First-principles data

* YAsO3 (R3m): DFT-r2SCAN mean Y on-site force constant 246 N/m, mean As on-site force constant 396 N/m, mean O on-site force constant 205 N/m
* B2BaHfO6 (No. 167): DFT-r2SCAN mean Ba on-site force constant 81 N/m, mean Hf on-site force constant 406 N/m, mean B on-site force constant 626 N/m, mean O on-site force constant 329 N/m
* Ag5Ba2Se6Y (No. 12): r2SCAN+rVV10 mean Ag on-site force constant 57 N/m, mean Ba on-site force constant 64 N/m, mean Y on-site force constant 92 N/m, mean Se on-site force constant 92 N/m
* In3S5Tl (No. 12): DFT-r2SCAN mean Tl on-site force constant 18 N/m, mean In on-site force constant 125 N/m, mean S on-site force constant 107 N/m
* CuO9S3 (No. 9): DFT-r2SCAN mean Cu on-site force constant 176 N/m, mean S on-site force constant 1035 N/m, mean O on-site force constant 376 N/m
* tungsten sulfoselenide (WSeS) (No. 164): r2SCAN+rVV10 mean W on-site force constant 407 N/m, mean Se on-site force constant 216 N/m, mean S on-site force constant 216 N/m
* potassium dithioferrate (KFeS2) (No. 15): DFT-r2SCAN mean K on-site force constant 21 N/m, mean Fe on-site force constant 205 N/m, mean S on-site force constant 119 N/m
* Br2Li5N (No. 71): DFT-r2SCAN mean Li on-site force constant 59 N/m, mean N on-site force constant 183 N/m, mean Br on-site force constant 40 N/m
* InLa2O7Sb (No. 74): DFT-r2SCAN mean La on-site force constant 196 N/m, mean In on-site force constant 247 N/m, mean Sb on-site force constant 544 N/m, mean O on-site force constant 179 N/m
* Ba2MnO3 (No. 15): r2SCAN+U mean Ba on-site force constant 98 N/m, mean Mn on-site force constant 184 N/m, mean O on-site force constant 103 N/m